First-principles data

Within optB88-vdW, In4Cd3 [R-3m, no. 166] is found to have an average DOS within approximately ±0.2 eV of the Fermi level of 0.459 states/eV per atom.

Within TM, TiHfCN [Pmm2, no. 25] is found to have an average DOS within approximately ±0.2 eV of the Fermi level of 0.684 states/eV per atom and a mean carrier speed at the Fermi energy of 2.620 10⁵ m/s.

CrIn [Fd-3m, no. 227] was studied in mBEEF, where its average DOS within approximately ±0.2 eV of the Fermi level equals 0.455 states/eV per atom, its mean carrier speed at the Fermi energy equals 6.898 10⁵ m/s and its highest spin moment of any atom equals 3.974 μB.

C49 ZrSi2 (under uniaxial strain of +0.75% in the [100] direction) was studied in DFT (PBEsol) (remark: doubtful: the k-mesh, or the interpolation on it, may be too coarse), where its average DOS within approximately ±0.2 eV of the Fermi level equals 0.237 states/eV per atom.

Within r²SCAN+SOC, a TaPt5(100) slab [Cmmm, no. 65] (thickness t = 9.8 Å) is found to have an average DOS within approximately ±0.2 eV of the Fermi level of 0.727 states/eV per atom.

Within HSE06 hybrid DFT, Ga2AsBi [R3m, no. 160] is found to have an average DOS within approximately ±0.2 eV of the Fermi level of 0.038 states/eV per atom.

CoAsS [Pmn21, no. 31] was studied in OFR2, where its average DOS within approximately ±0.2 eV of the Fermi level equals 0.055 states/eV per atom.

Within N12, Y2CoAl3 [Cm] is found to have an average DOS within approximately ±0.2 eV of the Fermi level of 0.785 states/eV per atom.

Within DFT (PBEsol), In7Pb2 [P-31m] (remark: doubtful) is found to have an average DOS within approximately ±0.2 eV of the Fermi level of 0.463 states/eV per atom.

Within rMS-RPBEl, CV2 [P-3m1] (-1.2% uniaxial strain along [0001]) is found to have an average DOS within approximately ±0.2 eV of the Fermi level of 0.443 states/eV per atom and a mean carrier speed at the Fermi energy of 2.335 10⁵ m/s.

9R Cu was studied in r2SCAN meta-GGA, where its average DOS within approximately ±0.2 eV of the Fermi level equals 0.294 states/eV per atom and its mean carrier speed at the Fermi energy equals 10.54 10⁵ m/s.

Fe3Co2Al3 [R3m, no. 160] (under an applied pressure of 9 GPa) was studied in r2SCAN meta-GGA (remark: doubtful), where its average DOS within approximately ±0.2 eV of the Fermi level equals 0.517 states/eV per atom, its spin polarisation of the electronic states near the Fermi level equals -5.24 % and its highest spin moment of any atom equals 2.683 μB.